Computed values

| crystal | symmetry | system | method | cleavage energy [J/m2] |
|---|---|---|---|---|
| BiSbSTe2 | R3m | sheet, 2 layers | PET-MAD-S 1.6+D3(BJ) (machine-learned potential) | 0.39 |
| 1T-HfSe2 | P-3m1 | sheet, 3 layers | PET-OMat-S+D3(BJ) (machine-learned potential) | 0.44 |
| rhombohedral SnPbI6 | R3, #146 | two-dimensional (2D) nanosheet, thickness of 2 layers | rev-vdW-DF2 | 0.23 |
| rhombohedral NbLaN2Cl2 | R3m, #160 | two-dimensional (2D) nanosheet, 1L | PET-OMat-S+D3(BJ) (machine-learned potential) | 0.31 |
| YInSSe2 | R3m | sheet, 1 layer | PET-OMat-S+D3(BJ) (machine-learned potential) | 0.35 |
| monoclinic In3Se2S | Cm, #8 | two-dimensional (2D) nanosheet, 1L | PBE+D3(BJ) | 0.31 |
| monoclinic NbS2Cl2 | C2/m, #12 | two-dimensional (2D) nanosheet, thickness of 2 layers | PET-MAD-S 1.6+D3(BJ) (machine-learned potential) | 0.30 |
| trigonal ZrSSe | P3m1, #156 | two-dimensional (2D) nanosheet, thickness of 5 layers | PBE+D3(BJ) | 0.46 |